Computed values

- monoclinic Hf2N2O (space group P21/c): r2SCAN meta-GGA effective mass of electrons at an angle of 20° to [101] 0.46 m0, effective mass of electrons along the crystallographic b axis 0.55 m0, effective mass of electrons at an angle of 18° to [10−1] 2.1 m0
- Cs2PbNp3S8 (space group R3m): r²SCAN+rVV10 magnitude of ms(Np) with SOC 2.74 Bohr magnetons